Computed values

- O5 Sb1 Y2 (C2): r²SCAN+rVV10 volume of the conventional unit cell (Z = 4) 434.6 Å³, volume per atom 13.58 Å³
- Cd2GeTe4 (I-4): PET-MAD-S 1.6 (machine-learned potential) unit cell volume 469.3 Å³, number of atoms in the cell 14
- Al5 Co2 Zr3 (P4/mbm): DFT (r2SCAN) unit cell volume (20 atoms) 323.0 Å³
- Tl4Ca3O9 (Cm): DFT (r2SCAN) unit cell volume 448.6 Å³, number of formula units Z 2
- C1 Ga1 N1 Nb1 (P-6m2): vdW-DF3-opt2 cell volume V (8 atoms) 85.21 Å³, volume per atom 10.65 Å³
- C6 Mo3 Ti1 V2 (P3m1): r²SCAN+SOC conventional cell volume (12 atoms) 118.0 Å³
- Cu3 Fe1 Ni3 (R3m): EAM (force field) cell volume (hexagonal axes, 21 atoms) 239.8 Å³
- Cd2Zn3Te5 (I-4m2): AM05 cell volume V 630.3 Å³, number of formula units Z 2
- rutile niobium(IV) oxide: DFT (r2SCAN) cell volume (6 atoms) 70.62 Å³
- Al6 La4 O15 (C2/c): hybrid DFT (HSE06) unit cell volume (100 atoms) 1356 Å³
- In3 Rh2 Ru1 (P4/mmm): DFT (r2SCAN) volume of the conventional unit cell (Z = 1) 98.47 Å³
- TlGaTe<sub>2</sub> (thallium gallium ditelluride) (I4/mcm): r²SCAN+rVV10 volume of the unit cell (Z = 4) 489.9 Å³
- Na1 O6 Re1 Sr2 (P2<sub>1</sub>/c): DFT (r2SCAN) unit cell volume 269.4 Å³, number of formula units Z 2
- ordered Ga<sub>0.625</sub>Al<sub>0.375</sub>Sb (P3m1): PET-OMat-S (machine-learned potential) cell volume (16 atoms) 481.9 Å³
- MgCu2GeSe4 (I-42m): N12 cell volume 357.7 Å³, number of atoms in the cell 16
- Ca2 In3 Mn1 S8 (R-3m): DFT-LDA (remark: doubtful) unit cell volume (hexagonal axes) 935.5 Å³, number of formula units Z 3, volume per atom 22.27 Å³